Experiment gives SiTe2 (CdI2 type, P-3m1) a density of 4.39 g/cm³ (pycnometry). Calculations on SiTe2 [P21/c] with r²SCAN+rVV10 yield a shear elastic modulus of 7.5 GPa, a Young's modulus of 19.2 GPa, a Poisson ratio of 0.27, a density of 4.62 g/cm3, a hydrostatic bulk modulus of 13.9 GPa and an elastic anisotropy index Aᵁ of 5.5.
With r2SCAN, we obtain for Co2TiAl [P4/mmm] a calculated energy band gap of 0.00 eV.